We ran r²SCAN on VMoSi3Ge [Cm] (+1.5% biaxial strain in the (100) plane) and found that its density of states within about 0.2 eV of the Fermi level is 0.348 states/eV per atom, its energy relative to the unstrained cell is 7.567 meV/atom and its mean in-plane stress, positive in tension is 5.872 GPa.
When tetragonal Cr<sub>3</sub>Rh<sub>4</sub> [I4/mmm, tetragonal] is calculated with DFT-LDA, the density of states within about 0.2 eV of the Fermi level is 0.995 states/eV per atom.
We ran r²SCAN on the (100) surface of TiRh5Zn2 [I4/mmm] (3.9 Å film) and found that its density of states within about 0.2 eV of the Fermi level is 1.185 states/eV per atom.
We ran WC on orthorhombic Al<sub>5</sub>Ge [Cmmm, orthorhombic] and found that its density of states within about 0.2 eV of the Fermi level is 0.405 states/eV per atom.
We ran WC on a sheet of Ta3WSe8 [Cm] (1 layer) and found that its density of states within about 0.2 eV of the Fermi level is 0.482 states/eV per atom.
When orthorhombic CaLaGeSn [Amm2, orthorhombic] is calculated with HSE, the density of states within about 0.2 eV of the Fermi level is 0.528 states/eV per atom, the mean Fermi velocity is 3.583 10⁵ m/s, the shear modulus (Hill average) is 35.41 GPa, the Young's modulus (Hill average) is 87.48 GPa, the Poisson's ratio (Hill average) is 0.235 and the longitudinal speed of sound in a polycrystal is 4.361 km/s.
We ran HSE on MnP-type PdSi [Pnma] (-3.6% biaxial strain in the (100) plane) and found that its density of states within about 0.2 eV of the Fermi level is 0.216 states/eV per atom, its energy relative to the unstrained cell is 37.05 meV/atom and its mean in-plane stress, positive in tension is -10.09 GPa.
We ran HSE on tetragonal Ni<sub>2</sub>B (dinickel boride) [I4/mcm, tetragonal] (uniaxial strain ε = +1.2% along [001]) and found that its density of states within about 0.2 eV of the Fermi level is 0.366 states/eV per atom, its energy relative to the unstrained cell is 0.986 meV/atom and its uniaxial stress, positive in tension is 3.375 GPa.
When cubic HfTaAl<sub>4</sub> [F-43m, cubic] is calculated with DFT-LDA, the density of states within about 0.2 eV of the Fermi level is 0.430 states/eV per atom.
When tetragonal Hf<sub>2</sub>Si (dihafnium silicide) [I4/mcm, tetragonal] (+2.4% (001) biaxial strain) is calculated with HSE (remark: doubtful), the density of states within about 0.2 eV of the Fermi level is 0.319 states/eV per atom.
When rhombohedral PbSi<sub>6</sub>C<sub>3</sub> [R3m, rhombohedral] is calculated with rev-vdW-DF2, the density of states within about 0.2 eV of the Fermi level is 0.157 states/eV per atom.
We ran r2SCAN+SOC on hexagonal V<sub>2</sub>GaC [P6<sub>3</sub>/mmc, hexagonal] (+3% (0001) biaxial strain) and found that its density of states within about 0.2 eV of the Fermi level is 0.590 states/eV per atom, its energy relative to the unstrained cell is 20.56 meV/atom and its mean in-plane stress, positive in tension is 8.870 GPa.
We ran TM on tetragonal Sr<sub>2</sub>ZrPt<sub>3</sub>Sb<sub>4</sub> [P-4m2, tetragonal] (-2.4% (001) biaxial strain) and found that its density of states within about 0.2 eV of the Fermi level is 0.462 states/eV per atom and its mean in-plane stress, positive in tension is -2.474 GPa.
We ran TM on hexagonal Zr<sub>2</sub>GeN [P6<sub>3</sub>/mmc, hexagonal] and found that its density of states within about 0.2 eV of the Fermi level is 0.403 states/eV per atom.
When Co4PtNi [P6/mmm] (at 12 GPa) is calculated with r2SCAN+rVV10, the density of states within about 0.2 eV of the Fermi level is 0.743 states/eV per atom, the spin polarisation near the Fermi level is -66.33 % and the largest spin moment on one atom is 2.043 μB.
When monoclinic Zn<sub>3</sub>Sn<sub>2</sub>Se<sub>2</sub>Te<sub>3</sub> [C2/m, monoclinic] is calculated with GGA-PBEsol, the density of states within about 0.2 eV of the Fermi level is 0.233 states/eV per atom, the shear modulus (Hill average) is 20.40 GPa, the Young's modulus (Hill average) is 53.40 GPa, the Poisson's ratio (Hill average) is 0.308, the longitudinal speed of sound in a polycrystal is 3.321 km/s and the transverse speed of sound in a polycrystal is 1.747 km/s.